Computed values

Mn3IrGe (P213) | r2SCAN | Fermi-level density of states 0.47 per eV per atom